{"formula": "CGeMn2Y", "sg": "Cmcm, no. 63", "xc": "r2SCAN meta-GGA", "bulk modulus [GPa]": 98}
{"formula": "As2FeO8Y", "sg": "I-4m2, no. 119", "xc": "r2SCAN+U", "bulk modulus [GPa]": 144}
{"formula": "Li2MgSnTe4", "sg": "I-4", "xc": "r2SCAN+rVV10", "bulk modulus [GPa]": 27}
{"formula": "La4O8Si", "sg": "Pnma, no. 62", "xc": "r2SCAN meta-GGA", "bulk modulus [GPa]": 119}
{"formula": "Ag5AsSc", "sg": "P4/mmm, no. 123", "xc": "MACE-MPA-0 (machine-learned potential)", "bulk modulus [GPa]": 69}
{"formula": "TbIG (terbium iron garnet)", "xc": "BLYP", "bulk modulus [GPa]": 138}
{"formula": "MoW3", "sg": "Cm, no. 8", "xc": "r2SCAN meta-GGA", "bulk modulus [GPa]": 309}
{"formula": "ScZr2N3", "sg": "P-3m1", "xc": "r2SCAN meta-GGA", "bulk modulus [GPa]": 246}
{"formula": "lithium erbium tetraphosphate (LiErP4O12)", "sg": "C2/c, no. 15", "xc": "r2SCAN meta-GGA", "bulk modulus [GPa]": 62}
{"formula": "AgPd2Zn", "sg": "Fm-3m, no. 225", "case": "initially in the Fm-3m phase", "xc": "DFT-LDA", "bulk modulus [GPa]": 180}
{"formula": "Se5Sn", "sg": "C2/m, no. 12", "xc": "r2SCAN+rVV10", "bulk modulus [GPa]": 33}
{"formula": "BiAlO4", "sg": "Cmmm", "xc": "r2SCAN meta-GGA", "bulk modulus [GPa]": 194}
{"formula": "HgMg2", "sg": "Pnma, no. 62", "xc": "r2SCAN meta-GGA", "bulk modulus [GPa]": 52}
{"formula": "aluminium sulfide (Al2S3)", "sg": "R-3c, no. 167", "xc": "r2SCAN meta-GGA", "bulk modulus [GPa]": 106}
{"formula": "ZnGaAsPo", "sg": "P3m1", "xc": "r2SCAN meta-GGA", "bulk modulus [GPa]": 53}
{"formula": "MgNb3O8", "sg": "Cm, no. 8", "xc": "r2SCAN meta-GGA", "bulk modulus [GPa]": 143}
{"formula": "CrSn2O5", "sg": "P-1", "xc": "r2SCAN+U", "bulk modulus [GPa]": 156}
{"formula": "calcium trifluoromethanesulfonate (CaC2S2O6F6)", "sg": "R-3, no. 148", "xc": "r2SCAN+rVV10", "bulk modulus [GPa]": 9}
{"formula": "CoBiSe", "sg": "Pmn21", "xc": "PET-OMat-S (machine-learned potential)", "bulk modulus [GPa]": 94}
{"formula": "C18H20CuN4O6", "sg": "P-1, no. 2", "xc": "r2SCAN+rVV10", "bulk modulus [GPa]": 14}
{"formula": "FeMo3Ta4", "sg": "Pmmm, no. 47", "xc": "r2SCAN meta-GGA", "bulk modulus [GPa]": 227}
{"formula": "CuGa5O8", "sg": "F-43m, no. 216", "xc": "r2SCAN+U", "bulk modulus [GPa]": 191}
{"formula": "bismuth manganite (BiMnO3)", "sg": "P2_1/m, no. 11", "xc": "r2SCAN+U", "bulk modulus [GPa]": 84}
{"formula": "Cl12Sc7", "sg": "R3, no. 146", "xc": "r2SCAN meta-GGA", "bulk modulus [GPa]": 33}
{"formula": "Bi2InMnO6", "sg": "P1, no. 1", "xc": "r2SCAN+U", "bulk modulus [GPa]": 90}
{"formula": "Cr2Rh5", "sg": "C2/c", "xc": "MACE-MPA-0 (machine-learned potential)", "bulk modulus [GPa]": 230}
{"formula": "N5Sc4Zr", "sg": "Immm, no. 71", "xc": "r2SCAN meta-GGA", "bulk modulus [GPa]": 224}
{"formula": "MnO5PbTa", "sg": "Pbam, no. 55", "xc": "r2SCAN meta-GGA", "bulk modulus [GPa]": 112}
{"formula": "Nb2MoB6", "sg": "P6/mmm", "xc": "r2SCAN meta-GGA", "bulk modulus [GPa]": 292}
{"formula": "HNTi4", "sg": "I4_1md, no. 109", "xc": "r2SCAN meta-GGA", "bulk modulus [GPa]": 155}
{"formula": "Bi2Se5Sr2", "sg": "P-3m1, no. 164", "xc": "r2SCAN+rVV10", "bulk modulus [GPa]": 38}
{"formula": "SrCaAu2Ge2", "sg": "P-3m1", "xc": "r2SCAN meta-GGA", "bulk modulus [GPa]": 62}